Within PET-OMat-S (machine-learned potential), WTeO6 (P6/mmm) is found to have an energy difference ΔE with respect to the Cmmm ordered configuration of 6.128 meV per atom.